Calculated properties

| formula | space group | method | remark | result |
|---|---|---|---|---|
| orthorhombic Bi2Ga2Cr | Ibam, No. 72 | DFT-r2SCAN | another spin order may be lower | total spin moment per formula unit 2.08 μB |
| tetragonal AlHg2AgS4 | I-4, No. 82 | r2SCAN+rVV10 | - | net moment 0.00 μB/formula unit |
| cubic FeCrVSi | F-43m, No. 216 | DFT-r2SCAN | - | magnetic moment per formula unit 1.0 μB |
| orthorhombic Pt2IrCr3Zr6 | Cmmm, No. 65 | BLYP | another spin order may be lower | magnetic moment 1.83 μB/formula unit |